Computed values

Task: estimate the r2SCAN+rVV10 result for Zn4BeS5 [I-4].
Answer: volume of the unit cell (Z = 2) 364.4 Å³ and volume per atom 18.22 Å³

Task: estimate the DFT-r2SCAN result for cubic perovskite BaRuO3 [Pm-3m] (remark: doubtful).
Answer: volume of the unit cell (5 atoms) 65.19 Å³

Q: What does DFT-PBEsol give for Al4P3As [Cm, #8]?
A: The volume of the unit cell is 336.4 Å³, the number of formula units Z is 2 and the volume per atom is 21.02 Å³.

Task: estimate the DFT-PBE result for SnTiPb2O6 [Amm2, #38].
Answer: volume of the unit cell 276.6 Å³ and number of atoms in the cell 20

Task: estimate the DFT-PBEsol result for Ru2LaSi2 [I4/mmm, #139].
Answer: volume of the unit cell 173.7 Å³ and number of formula units Z 2

Task: estimate the DFT-PBEsol result for Sb2S3 [P2_1/m, #11].
Answer: volume of the unit cell 240.2 Å³ and number of atoms in the cell 10

Q: What does r2SCAN+U give for Fe2Ba2GeO7 [P2_1, #4]?
A: The volume of the unit cell (Z = 2) is 392.6 Å³.

Q: What does PET-OMat-S (machine-learned potential) give for Pt2NiCoHf2Si4 [Cm, #8]?
A: The volume of the unit cell is 294.0 Å³ and the number of atoms in the cell is 20.

Task: estimate the DFT-r2SCAN result for Ti5Hf3Si8 [Pmm2, #25].
Answer: volume of the unit cell (16 atoms) 253.5 Å³

Task: estimate the DFT-PBEsol result for ZnCs4Sb2 [R-3m, #166].
Answer: volume of the unit cell (hexagonal axes) 1066 Å³ and number of formula units Z 3

Task: estimate the DFT-PBE result for Sc3BePS4 [P-43m, #215].
Answer: volume of the unit cell (9 atoms) 177.3 Å³

Q: What does DFT-r2SCAN give for LiScTe2 [Pnnm]?
A: The volume of the unit cell is 205.5 Å³, the number of formula units Z is 2 and the volume per atom is 25.69 Å³.